Task: estimate the DFT (r2SCAN) result for orthorhombic Ca4MgSi2N6 (space group Fddd).
Answer: total magnetic moment per formula unit 0.00 μB

Task: estimate the DFT (r2SCAN) result for monoclinic LaAc2GaN3 (space group P21).
Answer: total magnetic moment per formula unit 0.00 μB

Q: What does DFT (r2SCAN) give for hexagonal Ni2RhCu6 (space group P-6m2)?
A: The net moment per formula unit is 0.00 μB.

Q: What does DFT (r2SCAN) give for cubic CoFe2O4 (space group Fd-3m)?
A: The net magnetisation is 9.56 μB per formula unit.

Task: estimate the LDA+U result for monoclinic H2MnO2 (space group C2/m).
Answer: magnetic moment 0.00 μB per formula unit

Task: estimate the r2SCAN+rVV10 result for tetragonal SrHgCl4 (space group I41/a).
Answer: magnetic moment per formula unit 0.00 μB

Task: estimate the DFT (r2SCAN) result for tetragonal Sc2CoPd (space group P4/mmm).
Answer: net moment per formula unit 0.00 μB

Q: What does r2SCAN+rVV10 give for orthorhombic RhCo3Ni (space group Imm2) (remark: another spin order may be lower)?
A: The total spin moment is 7.10 μB/formula unit.

Task: estimate the r2SCAN+rVV10 result for monoclinic CuCd2InSe4 (space group Cm).
Answer: magnetic moment 0.00 μB/formula unit

Task: estimate the DFT (PBEsol) result for CoNi2Ru (space group P3m1) (remark: another spin order may be lower).
Answer: total magnetic moment 2.21 μB/formula unit

Task: estimate the DFT (r2SCAN) result for hexagonal YCo6As4 (space group P-6m2).
Answer: net magnetic moment 0.00 μB per formula unit

Task: estimate the DFT (r2SCAN) result for W17GaP2 (space group P4/mmm).
Answer: magnetic moment per formula unit 0.00 μB

Task: estimate the DFT (r2SCAN) result for hexagonal NdPdCd (space group P-62m) (remark: 4f moments left out).
Answer: magnetic moment 0.00 μB per formula unit

Q: What does DFT (r2SCAN) give for monoclinic Sb2Si2O7 (space group C2/m)?
A: The magnetic moment per formula unit is 0.00 μB.

Q: What does hybrid DFT (HSE06) give for NiGeO3 (space group R32) (remark: another spin order may be lower)?
A: The total magnetic moment is 2.0 μB per formula unit.

Q: What does DFT (PBE) give for CrAsP3 (space group C2/c)?
A: The net magnetisation is 0.01 μB per formula unit.

Q: What does DFT (r2SCAN) give for BaZr12C9O6 (space group P4/mmm)?
A: The magnetic moment is 0.00 μB/formula unit.

Q: What does hybrid DFT (HSE06) give for monoclinic Y2NCl3 (space group P21/m)?
A: The net magnetic moment is 0.00 μB/formula unit.

Q: What does hybrid DFT (HSE06) give for cubic FeTiS (space group F-43m)?
A: The magnetic moment is 0.00 μB per formula unit.

Task: estimate the r2SCAN+rVV10 result for monoclinic CaB2O4 (space group C2).
Answer: net magnetic moment 0.00 μB/formula unit

Task: estimate the r2SCAN+rVV10 result for monoclinic MgZnSbN3 (space group P21).
Answer: net magnetic moment 0.00 μB/formula unit

Task: estimate the rev-vdW-DF2 result for rhombohedral MgIBr (space group R3m).
Answer: magnetic moment per formula unit 0.00 μB

Q: What does hybrid DFT (HSE06) give for orthorhombic Co2Cu5 (space group Immm) (remark: another spin order may be lower)?
A: The total spin moment is 4.24 μB per formula unit.

Task: estimate the r2SCAN+D4 result for tetragonal GeSe2 (space group P42/nmc).
Answer: total magnetic moment per formula unit 0.00 μB

Q: What does DFT (r2SCAN) give for orthorhombic La2ScPdGa (space group Cmmm)?
A: The total spin moment per formula unit is 0.00 μB.

Task: estimate the DFT (r2SCAN) result for cubic Tb6ScS8 (space group Fm-3m) (remark: 4f moments left out).
Answer: magnetic moment per formula unit 0.00 μB

Q: What does hybrid DFT (HSE06) give for tetragonal SrSO4 (space group I41/amd)?
A: The net magnetic moment is 0.00 μB/formula unit.

Q: What does DFT (r2SCAN) give for cubic TmFePd6 (space group Fm-3m) (remark: 4f moments left out)?
A: The total spin moment is 4.23 μB/formula unit.

Q: What does r2SCAN+U give for monoclinic Ba4FeNbO8 (space group P21/c)?
A: The total spin moment per formula unit is 2.50 μB.

Task: estimate the DFT (r2SCAN) result for trigonal TaWC (space group P31m).
Answer: net magnetic moment 0.00 μB per formula unit

Task: estimate the hybrid DFT (HSE06) result for rhombohedral Li6MgV3O3H6F23 (space group R3).
Answer: magnetic moment 0.00 μB/formula unit

Task: estimate the DFT (r2SCAN) result for Li6WN4 (space group P42/nmc).
Answer: total spin moment 0.00 μB/formula unit